Simulation summary

Formula & Symmetry & System & Method & NMOS drive current [μA/μm] \\
\hline
PbSn$_2$O$_6$ (lead tin oxide) & #14 & carriers: electrons, level: amset-hse06, length: 40, thickness: 5, oxide: 1.5, gates: 1, supply: 1, off: -10 & DEVSIM, from AMSET on HSE06's bands & 875 \\